When orthorhombic C$_{12}$H$_{12}$HoNaO$_{12}$ (space group No. 20) is calculated with r2SCAN+rVV10, the H–O nearest-neighbor distance is 0.97 Å, the H–C nearest-neighbor distance is 1.08 Å, the C–O nearest-neighbor distance is 1.25 Å, the minimum C–C interatomic distance is 1.38 Å, the Ho–O nearest-neighbor distance is 2.26 Å and the Na–O nearest-neighbor distance is 2.31 Å.
We ran r2SCAN on SrPtCuSb2 (space group P4/nmm) and found that its size of the Cu NMR quadrupolar coupling C$_{Q}$ is 4.45 MHz and its Cu NQR frequency ν$_{NQR}$ (highest line) is 2.23 MHz.